Calculated properties

formula; space group; system; theory; heat of mixing [meV/atom]; regular-solution interaction parameter [eV per shared site]; crystallographic density Dx [g cm⁻³]; excess volume relative to Vegard's law [%]
Ti0.5Zr0.5N; Fm-3m; random alloy; DFT-r2SCAN; 59.4; 0.475; 6.39; 1.3
SrY1.75In0.25O4; Pnma; random alloy; DFT-r2SCAN; 7.3; 0.234; 5.51; 0.1